We ran r²SCAN on L10 VPt and found that its unit cell volume (Z = 1) is 28.07 Å³.
When Mg2AuAg [Fm-3m] is calculated with r²SCAN, the unit-cell volume is 282.2 Å³ and the number of atoms in the cell is 16.
When Si8Ge3C3Sn2 [P3m1] is calculated with PET-OMat-S (machine-learned potential), the volume of the conventional unit cell (Z = 1) is 298.5 Å³ and the volume per atom is 18.66 Å³.
When monoclinic Cu6STeCl2 [C2, no. 5] is calculated with GGA-PBE, the cell volume V is 374.2 Å³ and the number of formula units Z is 2.
We ran PET-OMat-S (machine-learned potential) on rhombohedral GeHfCSn [R3m, no. 160] and found that its unit-cell volume (hexagonal axes) is 253.6 Å³, its number of formula units Z is 3 and its volume per atom is 21.13 Å³.
We ran non-SCC DFTB (tight binding) on α-cristobalite SiO2 [P41212] and found that its unit cell volume (Z = 4) is 162.2 Å³ and its volume per atom is 13.52 Å³.
When cubic Mg2PtAu [Fm-3m, no. 225] is calculated with r²SCAN, the cell volume (Z = 4) is 263.0 Å³ and the volume per atom is 16.44 Å³.
We ran r²SCAN on tetragonal BaGaAl [P4/nmm, no. 129] and found that its unit cell volume is 167.6 Å³ and its number of atoms in the cell is 6.